Simulation summary

With r2SCAN meta-GGA, we obtain for BaAl(BO3)F2 [No. 176] an energy above the convex hull of 0.0 meV/atom, a cohesive energy of the solid of 6.21 eV atom⁻¹ and a density ρ of 4.47 g/cm³. Calculations on Pr3UO6Cl3 [No. 176] with r2SCAN meta-GGA (remark: 4f levels left out) yield an energy above the convex hull of 0.0 meV/atom and a density ρ of 6.60 g/cm³. With r2SCAN meta-GGA, we obtain for BaEuZr2O6 [No. 123] an energy above the convex hull of 40 meV/atom, a cohesive energy of the solid of 6.81 eV atom⁻¹ and a density ρ of 6.49 g/cm³. Calculations on Cs3SnF7 [P4/mbm] with r2SCAN meta-GGA yield an energy above the convex hull of 4 meV/atom, a cohesive energy of the solid of 4.03 eV atom⁻¹, a density ρ of 4.64 g/cm³ and an energy of formation including the spin-orbit interaction of -2.981 eV atom⁻¹. With r2SCAN meta-GGA, we obtain for TiS2 [No. 87] an energy above the convex hull of 55 meV/atom, a cohesive energy of the solid of 4.97 eV atom⁻¹ and a density ρ of 2.75 g/cm³. In the lab, TiS2 (P-3m1) shows a cohesive energy of 4.94 eV per atom (heats of formation) and a density of 3.22 g/cm³ (approximate). With r2SCAN meta-GGA, we obtain for CaMg5Se6 [C2/m] an energy above the convex hull of 26 meV/atom, a cohesive energy of the solid of 3.74 eV atom⁻¹ and a density ρ of 4.10 g/cm³. Calculations on orthorhombic perovskite GdGaO3 with r2SCAN meta-GGA yield an energy above the convex hull of 24 meV/atom, a cohesive energy of the solid of 6.02 eV atom⁻¹ and a density ρ of 8.14 g/cm³. With r2SCAN meta-GGA, we obtain for Ba4AlNbO8 [No. 65] an energy above the convex hull of 20 meV/atom, a cohesive energy of the solid of 6.05 eV atom⁻¹ and a density ρ of 6.18 g/cm³.